CaCuO2 in No. 12 | HSE06 | unit cell volume (8 atoms): 94.16 Å³
Na2SnICl3 in No. 38 | HSE06 | unit cell volume (Z = 2): 418.2 Å³ | volume per atom: 29.87 Å³
MgMnSi in No. 129 | r2SCAN | unit cell volume (6 atoms): 94.25 Å³ | volume per atom: 15.71 Å³
SrVZnF6 in No. 149 | HSE06 | unit cell volume (9 atoms): 132.0 Å³
ZnAl2SiAs4 in I-42m | HSE06 | unit cell volume (Z = 2): 357.0 Å³ | volume per atom: 22.31 Å³
NaGaTe2 in No. 66 | r2SCAN | unit cell volume (16 atoms): 511.2 Å³
cuprite-type Ag2O | r2SCAN | unit cell volume (Z = 2): 107.7 Å³
IrTe2 in No. 164 | optB86b-vdW | unit cell volume: 73.53 Å³ | number of formula units Z: 1
Sr2HfZrO6 in No. 83 | PBEsol | unit cell volume (10 atoms): 136.3 Å³
RbMnO2 in No. 122 | r2SCAN+U | unit cell volume: 270.7 Å³ | number of atoms in the cell: 16
Ir2MoO6 in No. 136 | r2SCAN | unit cell volume: 195.7 Å³ | number of formula units Z: 2 | volume per atom: 10.87 Å³
Li6MnO5 in I4mm | PBE+U | unit cell volume: 209.3 Å³ | number of atoms in the cell: 24
Pd2ZnAl2 in P4/mbm | r2SCAN | unit cell volume (10 atoms): 150.8 Å³ | volume per atom: 15.08 Å³
Mn9Si2Ge in No. 164 | r2SCAN | unit cell volume: 154.8 Å³ | number of formula units Z: 1
Ti2Sn3O10 in No. 113 | r2SCAN | unit cell volume (Z = 2): 342.6 Å³ | volume per atom: 11.42 Å³
GaInPSb in No. 25 | PET-OMAD-S (machine-learned potential) | unit cell volume (4 atoms): 107.1 Å³
δ-TiH2 | r2SCAN | unit cell volume: 85.73 Å³ | number of atoms in the cell: 12
NaLiGeS3 in No. 4 | r2SCAN+rVV10 | unit cell volume: 266.6 Å³ | number of atoms in the cell: 12
SrGa in Cmcm | r2SCAN | unit cell volume: 250.2 Å³ | number of formula units Z: 4 | volume per atom: 31.27 Å³
La2RuAlO6 in No. 123 | r2SCAN | unit cell volume (10 atoms): 116.1 Å³
BaLaZn4 in No. 191 | AM05 | unit cell volume: 146.8 Å³ | number of atoms in the cell: 6 | volume per atom: 24.47 Å³
Ra2PdO3 in No. 71 | PBEsol | unit cell volume (12 atoms): 219.3 Å³
Cd3Ga2Te6 in No. 5 | r2SCAN+rVV10 | unit cell volume (Z = 2): 722.0 Å³
CaScCu2Si2 in No. 164 | PBEsol | unit cell volume (6 atoms): 102.8 Å³